Simulation summary

At the GLLB-SC level, Ge2Si (space group P3m1) shows a calculated minimum direct band gap of 1.115 eV.